SnAgBaNaSe₄ in I4̄, no. 82; r2SCAN+rVV10; ab-plane hole mass 0.69 m_0; m_h* (∥ c) 2.2 m_0
Na₇Y₂P₇O₂₄ in P2/c, no. 13; r²SCAN; hole mass along the b-axis 6.2 m_0
V₂Mn₂CsO₇Cl in Pma2, no. 28; r2SCAN+U; hole mass along the b-axis 5.3 m_0; m_h* (∥ c) 5.8 m_0
TiLi₁₁P₅ in Cm, no. 8; r²SCAN; hole mass along the b-axis 0.30 m_0; hole effective mass at 3 degrees from the crystallographic a direction 1.7 m_0; hole effective mass at 3° from the c* axis 3.1 m_0
AmCrOS₂ in C2/m, no. 12; r²SCAN; hole effective mass at 25° from the c* axis 1.5 m_0; hole effective mass at 9° from [101̄] 5.9 m_0; hole mass along the b-axis 9.6 m_0
PuSe₂Br₂ in P1̄, no. 2; r2SCAN+rVV10; hole effective mass at 12° from the normal to the bc plane 35 m_0
AlBiBaO₄ in P2₁/m, no. 11; r²SCAN; hole mass along the b-axis 6.8 m_0; hole effective mass at 14 degrees from the crystallographic a direction 8.0 m_0; hole effective mass at 14° from the c* axis 27 m_0
C₁₄H₁₄N₁₂O₆Zn in P1̄, no. 2; r2SCAN+rVV10; hole effective mass at 7° from [101] 4.6 m_0; hole effective mass at 9° from [11̄1̄] 11 m_0; hole effective mass at 14° from [110] 38 m_0
ScYGe₂O₇ in C2, no. 5; r²SCAN; hole effective mass at 8° from [101̄] 1.2 m_0; hole effective mass at 11° from [101] 5.6 m_0; hole mass along the b-axis 6.9 m_0
Co₄SrBa₃O₁₂ in Pmm2, no. 25; r2SCAN+U; hole mass along the b-axis 1.6 m_0; hole effective mass along [100] 4.2 m_0
TcLiF₅ in C2/c, no. 15; r²SCAN; hole effective mass along [100] 9.3 m_0; hole mass along the b-axis 12 m_0
SrCoAsO6 in P312; r2SCAN+U; ab-plane hole mass 2.8 m_0; m_h* (∥ c) 3.7 m_0
VNbO₄ in C2/c, no. 15; r2SCAN+U; hole effective mass at 7° from the normal to the bc plane 5.2 m_0; hole mass along the b-axis 6.1 m_0; hole mass 7° off the c-axis 7.4 m_0
Rb4KF5 in I4/m; r²SCAN; ab-plane hole mass 28 m_0; m_h* (∥ c) 2.3 m_0
MoInTl₂F₆ in Pmmn, no. 59; r2SCAN+U; hole effective mass along [100] 2.1 m_0; m_h* (∥ c) 2.1 m_0; hole mass along the b-axis 3.2 m_0
TmHo₂Rb₃Te₆ in C2/m, no. 12; r2SCAN+rVV10; hole mass along the b-axis 0.37 m_0; hole effective mass along [100] 0.37 m_0; hole effective mass perpendicular to the ab plane 2.6 m_0